DFT results

r2SCAN with HSE06 band edges gives Mo on Hf's site in HfO2 (space group Pca21) an E_ZPL (electron capture, initial charge +1) of 3.48 eV, a structural relaxation energy after a defect of charge +1 captures an electron of 0.93 eV, a mean phonon energy ħω for electron capture at q = +1 of 77 meV, a lower bound on the Huang–Rhys factor S for electron capture in charge state +1 of 12.1, a classical energy barrier to non-radiative electron capture by the defect in charge state +1 of 1.76 eV and an E_em (radiative e⁻ capture, initial charge +1) of 2.56 eV.
r2SCAN+rVV10 gives Ba(SCN)Cl·H2O (space group Pnma) a one-dimensional r.m.s. amplitude of vibration of chlorine atoms at 298 K of 0.131 angstrom.
r2SCAN meta-GGA gives ScPtSr2O6 (space group C2/m, #12) a total DOS at the Fermi energy calculated with SOC of 0.45 per eV per atom.
r2SCAN with HSE06's shift predicts that amorphous Ge–Te–Se–S (30 at.% Ge, 13 at.% Te, 52 at.% Se and 5 at.% S) (remark: a learned potential made the glass; this method failed a lab check: Tauc gap, between like materials) has a computed optical band gap (Tauc) of 1.408 eV.